VB (space group Pnma) by PBEsol+DMFT => Sommerfeld constant 1.544 mJ/(mol K²)
hexagonal Co3N, ε_biax = -1.6% in the (10-10) plane by PBEsol+DMFT => Sommerfeld constant 40.08 mJ/(mol K²)